DFT results

Compound; Space group; Theory; ω_upper/ω_lower of the lowest phonon gap (r2SCAN, 1 if none); DFT-r2SCAN zero point energy [meV atom⁻¹]; Phonon entropy at 298 K calculated with r2SCAN [J/(mol K)]
Bi2OSe2; P4/nmm; r2SCAN+rVV10, harmonic; 1.07; 27.1; 203.5